Calculated properties

At the r2SCAN+rVV10 level, Sn$_{3}$Te [No. 123] shows an interband ε2 (3 eV) of 8.3 and an interband ε2 (5 eV) of 3.5.

At the r2SCAN+rVV10 level, Tl$_{2}$Ac$_{2}$PaS$_{6}$ [No. 12] shows a nearest neighbours (Pa–S) of 2.75 Å, a nearest neighbours (Ac–S) of 2.97 Å and a nearest neighbours (Tl–S) of 3.18 Å.